{"formula": "cubic WO3", "xc": "PBE", "cell volume [Å³]": 56.09, "number of formula units Z": 1}
{"formula": "CaSnTeO6", "sg": "P312", "xc": "SG4", "cell volume V [Å³]": 121.8, "number of formula units Z": 1}
{"formula": "Tl2TeO2F4", "sg": "I4/m", "xc": "r²SCAN", "unit cell volume [Å³]": 331.2, "number of atoms in the cell": 18}
{"formula": "SrPd2SnP", "sg": "I4mm", "xc": "PBEsol", "unit cell volume (10 atoms) [Å³]": 200.8}
{"formula": "SrRhPdSnSb", "sg": "P4/nmm", "xc": "r²SCAN", "volume of the unit cell (10 atoms) [Å³]": 224.9}
{"formula": "HfPdNiGa", "sg": "F-43m", "xc": "LDA", "unit-cell volume [Å³]": 229.7, "number of atoms in the cell": 16}
{"formula": "LaCrSb3", "sg": "Pbcm", "xc": "SevenNet-l3i5 (machine-learned potential)", "cell volume (Z = 4) [Å³]": 517.7}
{"formula": "MgZn2CdTe4", "sg": "Pm", "xc": "PET-OMat-S (machine-learned potential)", "volume of the unit cell [Å³]": 259.5, "number of formula units Z": 1}